Simulation summary

hexagonal BN(0001)/half-Heusler ThNiSn(110) interface
functional: r²SCAN+rVV10
separation work: 0.43 J m-2
shortest distance across the interface: 3.24 Å
interfacial dipole: -0.81 eV

CdInSbTe [R3m]
functional: HSE06+D3
computed Eg^dir: 1.00 eV
D_calc: 5.91 g/cc
signed distance to the hull of all other phases (positive above): 21 meV/atom

Zn3Zr3Hf2 [Immm, orthorhombic]
functional: DFT (r2SCAN)
abs. cross section per particle volume (small sphere in water, 400–700 nm): 14 μm²/μm³
abs. cross section per particle volume (small sphere in water, 700–1350 nm): 4.3 μm²/μm³

ZnIrHf [Cmcm, orthorhombic]
functional: DFT (r2SCAN)
g(EF): 0.34 per eV per atom